Simulation summary

NiGaSn [F-43m] by r²SCAN -> reflectance at a wavelength of 450 nm 69 %, reflectance at a wavelength of 550 nm 59 %, reflectance at a wavelength of 633 nm 42 %, reflectance at a wavelength of 650 nm 40 %
ScPd$_{3}$Au$_{3}$ [R-3] by r²SCAN -> reflectance at a wavelength of 450 nm 54 %, reflectance at a wavelength of 550 nm 55 %, reflectance at a wavelength of 633 nm 57 %, reflectance at a wavelength of 650 nm 57 %
BaPdAl$_{4}$ [Cmcm] by r²SCAN -> reflectance at a wavelength of 450 nm 61 %, reflectance at a wavelength of 550 nm 63 %, reflectance at a wavelength of 633 nm 64 %, reflectance at a wavelength of 650 nm 64 %
ScPd$_{2}$Cd [Fm-3m] by r²SCAN -> reflectance at a wavelength of 450 nm 38 %, reflectance at a wavelength of 550 nm 36 %, reflectance at a wavelength of 633 nm 38 %, reflectance at a wavelength of 650 nm 40 %
RuPt$_{2}$Sn$_{4}$ [R-3m] by r²SCAN -> reflectance at a wavelength of 450 nm 54 %, reflectance at a wavelength of 550 nm 50 %, reflectance at a wavelength of 633 nm 50 %, reflectance at a wavelength of 650 nm 50 %
MgZrAu4 [C2/m] by r²SCAN -> reflectance at a wavelength of 450 nm 46 %, reflectance at a wavelength of 550 nm 51 %, reflectance at a wavelength of 633 nm 48 %, reflectance at a wavelength of 650 nm 48 %
Co$_{2}$PdSe$_{4}$ [Fd-3m] by r²SCAN -> reflectance at a wavelength of 450 nm 45 %, reflectance at a wavelength of 550 nm 51 %, reflectance at a wavelength of 633 nm 48 %, reflectance at a wavelength of 650 nm 48 %
AlTi3N2 [P63/mmc] by r²SCAN -> reflectance at a wavelength of 450 nm 57 %, reflectance at a wavelength of 550 nm 56 %, reflectance at a wavelength of 633 nm 59 %, reflectance at a wavelength of 650 nm 59 %
cubic Laves phase YCo$_{2}$ [Fd-3m] by r²SCAN -> reflectance at a wavelength of 450 nm 52 %, reflectance at a wavelength of 550 nm 60 %, reflectance at a wavelength of 633 nm 56 %, reflectance at a wavelength of 650 nm 57 %
HfPt$_{5}$Al [P4/mmm] by r²SCAN -> reflectance at a wavelength of 450 nm 63 %, reflectance at a wavelength of 550 nm 59 %, reflectance at a wavelength of 633 nm 58 %, reflectance at a wavelength of 650 nm 57 %
BaZn$_{2}$Ga [Amm2] by r²SCAN -> reflectance at a wavelength of 450 nm 55 %, reflectance at a wavelength of 550 nm 50 %, reflectance at a wavelength of 633 nm 53 %, reflectance at a wavelength of 650 nm 53 %
TlCuAsSe$_{3}$ [P2$_{1}$/m] by r2SCAN+rVV10 -> reflectance at a wavelength of 450 nm 50 %, reflectance at a wavelength of 550 nm 46 %, reflectance at a wavelength of 633 nm 43 %, reflectance at a wavelength of 650 nm 42 %
ScPtCuAu [I-4m2] by r²SCAN -> reflectance at a wavelength of 450 nm 52 %, reflectance at a wavelength of 550 nm 58 %, reflectance at a wavelength of 633 nm 55 %, reflectance at a wavelength of 650 nm 54 %
BiO2 [I41/amd] by r²SCAN -> reflectance at a wavelength of 450 nm 13 %, reflectance at a wavelength of 550 nm 9 %, reflectance at a wavelength of 633 nm 2 %, reflectance at a wavelength of 650 nm 1 %
Hf$_{5}$TaC$_{4}$ [C2/m] by r²SCAN -> reflectance at a wavelength of 450 nm 39 %, reflectance at a wavelength of 550 nm 46 %, reflectance at a wavelength of 633 nm 49 %, reflectance at a wavelength of 650 nm 49 %
ScCo$_{2}$Al [Fm-3m] by r²SCAN -> reflectance at a wavelength of 450 nm 48 %, reflectance at a wavelength of 550 nm 49 %, reflectance at a wavelength of 633 nm 51 %, reflectance at a wavelength of 650 nm 51 %